wurtzite GaN, beryllium–manganese defect pair (Be_i–Mn_Ga)
functional: DFT-HSE06
remark: shallow levels aren't counted
highest stable charge: 3 e
lowest stable charge: 1 e

ordered Hf0.5Zr0.5O2 (Pc), silicon–lanthanum defect pair (Si_Hf–La_Zr), compositionally ordered alloy
functional: DFT-HSE06
remark: the host may rearrange around La_Zr–Si_Hf(+2); shallow levels aren't counted
highest stable charge: 2 e